Calculated properties

r2SCAN meta-GGA predicts that ScCu8 [I4/mmm] has a mean Bader charge (Sc) of 1.56 e and a mean Bader charge (Cu) of -0.20 e. r2SCAN meta-GGA gives Tb3WB7 [Cmcm] an electrons per atom (filled shells, Tb 5d) of 2.1, a band centre from the Fermi level (filled shells, Tb 5d) of -3.05 eV, an electrons per atom (filled shells, W 5d) of 4.7, a band centre from the Fermi level (filled shells, W 5d) of -3.47 eV, an electrons per atom (filled shells, B 2p) of 2.4 and a band centre from the Fermi level (filled shells, B 2p) of -3.73 eV. r2SCAN meta-GGA gives sulfur dissolved at low concentration in B31 NiSi (remark: it replaces Si) a heat of solution at saturation of 1.69 eV and a change of volume of 2.0 Å³ per solute atom. r2SCAN meta-GGA gives Hf3NbC2N2 [R-3m] a phonon-limited resistivity at 300 K along the best direction in r2SCAN of 20.08 μΩ cm, a ratio of the highest to the lowest resistivity by direction in r2SCAN of 1.51, a phonon-limited resistivity at 77 K by Ziman's formula in r2SCAN of 2.66 μΩ cm, a rise of the phonon-limited resistivity with temperature at 300 K in r2SCAN of 0.424 % per K, a Drude lifetime of the electrons at 300 K in r2SCAN of 5.5 fs and a plasma energy in r2SCAN of 6.27 eV. r²SCAN+rVV10 gives MnPdTe2 [R3m] a wavelength (dip in reflectance) of 410 nm and a reflectance (dip in reflectance) of 21 %. r2SCAN meta-GGA gives PtGaAl [F-43m] a net magnetic moment of 0.00 μB per atom. r2SCAN meta-GGA predicts that LuBiO3 [R3c] has a lattice thermal conductivity along a at 300 K by the Boltzmann equation in r2SCAN of 3.46 W/(m K), a lattice thermal conductivity along b at 300 K by the Boltzmann equation in r2SCAN of 3.46 W/(m K), a lattice thermal conductivity along c at 300 K by the Boltzmann equation in r2SCAN of 3.50 W/(m K), a free path beyond which half of the heat is carried at 300 K by the Boltzmann equation in r2SCAN of 34.6 nm, a mean lattice thermal conductivity with one isotope of each element at 300 K by the Boltzmann equation in r2SCAN of 3.47 W/(m K) and a share of the heat-carrying phonons' scattering that is by four-phonon collisions at 300 K by the Boltzmann equation in r2SCAN of 13.2 %. r2SCAN meta-GGA predicts that Sc2AsSe [R3m] has a computed band gap of 0.00 eV.